Crystal  Symmetry  Functional  Theoretical band gap [eV]
PbBiF5  P1  HSE06  5.7